First-principles data

ZrTaNbMoS8 in Pmm2; r2SCAN+rVV10 (remark: another spin order may be lower); net moment per formula unit: 0.96 μB